Simulation summary

[r²SCAN+U] orthorhombic CaCrF₅ [#19]: magnitude of e²qQ/h at the Cr site = 17.8 MHz, maximum chromium nuclear quadrupole resonance (NQR) frequency = 8.95 MHz
[DFT (r2SCAN)] monoclinic MnSbSe [#14]: magnitude of e²qQ/h at the Sb site = 608 MHz, maximum antimony nuclear quadrupole resonance (NQR) frequency = 181 MHz, selenium electric field gradient (Vzz) = 18.4 ×10²¹ V/m², Se-site field-gradient asymmetry parameter = 0.27
[DFT (r2SCAN)] SrMg4In4 [P42/nmc]: magnitude of e²qQ/h at the Mg site = 2.95 MHz, maximum magnesium nuclear quadrupole resonance (NQR) frequency = 0.850 MHz, indium electric field gradient (Vzz) = -11.0 ×10²¹ V/m², In-site field-gradient asymmetry parameter = 0.77, magnitude of e²qQ/h at the In site = 205 MHz, maximum indium nuclear quadrupole resonance (NQR) frequency = 32.5 MHz
[DFT (r2SCAN)] tetragonal Zr₄CoAg [#124]: magnitude of e²qQ/h at the Co site = 4.19 MHz, maximum cobalt nuclear quadrupole resonance (NQR) frequency = 0.899 MHz, silver electric field gradient (Vzz) = -2.99 ×10²¹ V/m², Ag-site field-gradient asymmetry parameter = 0.00
[r²SCAN+U] monoclinic RbMnP₂O₇ [#14]: magnitude of e²qQ/h at the Mn site = 46.5 MHz, maximum manganese nuclear quadrupole resonance (NQR) frequency = 13.8 MHz
[DFT (r2SCAN)] CuInHfSe4 [Imma]: magnitude of e²qQ/h at the In site = 155 MHz, maximum indium nuclear quadrupole resonance (NQR) frequency = 25.8 MHz, hafnium electric field gradient (Vzz) = 4.57 ×10²¹ V/m², Hf-site field-gradient asymmetry parameter = 0.63, magnitude of e²qQ/h at the Hf site = 372 MHz, maximum hafnium nuclear quadrupole resonance (NQR) frequency = 76.3 MHz
[r²SCAN+rVV10] triclinic C₁₈H₁₃ClN₂O [#2]: magnitude of e²qQ/h at the Cl site = 67.4 MHz, maximum chlorine nuclear quadrupole resonance (NQR) frequency = 33.8 MHz
[DFT (r2SCAN)] monoclinic RbNaInF₅ [#15]: magnitude of e²qQ/h at the Na site = 2.62 MHz, maximum sodium nuclear quadrupole resonance (NQR) frequency = 1.32 MHz, indium electric field gradient (Vzz) = 7.52 ×10²¹ V/m², In-site field-gradient asymmetry parameter = 0.09, magnitude of e²qQ/h at the In site = 140 MHz, maximum indium nuclear quadrupole resonance (NQR) frequency = 23.4 MHz
[r²SCAN+rVV10] tetragonal RbK₂SeF [#123]: magnitude of e²qQ/h at the K site = 3.95 MHz, maximum potassium nuclear quadrupole resonance (NQR) frequency = 1.98 MHz, selenium electric field gradient (Vzz) = 4.16 ×10²¹ V/m², Se-site field-gradient asymmetry parameter = 0.00, fluorine electric field gradient (Vzz) = -1.10 ×10²¹ V/m², F-site field-gradient asymmetry parameter = 0.00
[DFT (r2SCAN)] orthorhombic Zr₃GeN [#63]: magnitude of e²qQ/h at the N site = 0.587 MHz, maximum nitrogen nuclear quadrupole resonance (NQR) frequency = 0.583 MHz
[r²SCAN+rVV10] Rb6CaCl8 [R-3]: magnitude of e²qQ/h at the Ca site = 0.124 MHz, maximum calcium nuclear quadrupole resonance (NQR) frequency = 0.027 MHz
[DFT (r2SCAN)] tetragonal Ca₂Ir₄AlSi₃ [#115]: magnitude of e²qQ/h at the Al site = 2.35 MHz, maximum aluminum nuclear quadrupole resonance (NQR) frequency = 0.704 MHz
[DFT (r2SCAN)] BaGaO(BO3) [Pccn]: magnitude of e²qQ/h at the Ga site = 11.9 MHz, maximum gallium nuclear quadrupole resonance (NQR) frequency = 6.27 MHz, boron electric field gradient (Vzz) = 2.53 ×10²¹ V/m², B-site field-gradient asymmetry parameter = 0.30, magnitude of e²qQ/h at the B site = 2.48 MHz, maximum boron nuclear quadrupole resonance (NQR) frequency = 1.26 MHz
[DFT (r2SCAN)] orthorhombic LaCrOS₂ [#62]: magnitude of e²qQ/h at the Cr site = 15.2 MHz, maximum chromium nuclear quadrupole resonance (NQR) frequency = 7.70 MHz, oxygen electric field gradient (Vzz) = 3.66 ×10²¹ V/m², O-site field-gradient asymmetry parameter = 0.37, magnitude of e²qQ/h at the O site = 2.26 MHz, maximum oxygen nuclear quadrupole resonance (NQR) frequency = 0.662 MHz
[DFT (r2SCAN)] orthorhombic NaMnSeS [#59]: magnitude of e²qQ/h at the S site = 3.97 MHz, maximum sulfur nuclear quadrupole resonance (NQR) frequency = 2.03 MHz
[r²SCAN+rVV10] rhombohedral BaSrPdCu [#160]: magnitude of e²qQ/h at the Sr site = 5.46 MHz, maximum strontium nuclear quadrupole resonance (NQR) frequency = 0.910 MHz, palladium electric field gradient (Vzz) = 8.30 ×10²¹ V/m², Pd-site field-gradient asymmetry parameter = 0.00, magnitude of e²qQ/h at the Pd site = 132 MHz, maximum palladium nuclear quadrupole resonance (NQR) frequency = 39.7 MHz